Mg2SiGeO6 (#12); rigid-ion Morse (force field); volume of the unit cell (20 atoms): 181.0 Å³
Sn7C (#115); GGA-PBEsol; unit cell volume: 233.6 Å³; number of formula units Z: 1
FeCoB (#69); r²SCAN; volume of the conventional unit cell: 211.9 Å³; number of atoms in the cell: 24
Ti4GeC2S (#38); r²SCAN; unit cell volume (16 atoms): 206.9 Å³
Ca2NiCu3Sn4 (P-4m2); r²SCAN; cell volume V (10 atoms): 207.6 Å³
Hg2Zn3S4Se (Imm2); rev-vdW-DF2; cell volume: 463.6 Å³; number of formula units Z: 2
CuSiPS (#160); GGA-PBEsol; cell volume V (hexagonal axes): 208.9 Å³; number of formula units Z: 3
WRh2Co (Cmcm); MACE-MPA-0 (machine-learned potential); unit cell volume (Z = 4): 217.6 Å³
CsKSnCl6 (#131); MACE-MPA-0 (machine-learned potential); unit cell volume (18 atoms): 578.3 Å³; volume per atom: 32.13 Å³
LaOsH9 (#187); r²SCAN; cell volume: 87.34 Å³; number of formula units Z: 1; volume per atom: 7.940 Å³
Mg3Si2 (#127); r²SCAN; unit cell volume (10 atoms): 189.6 Å³; volume per atom: 18.96 Å³
Pb2ZrTiS6 (Amm2); GGA-PBEsol; cell volume V (20 atoms): 476.1 Å³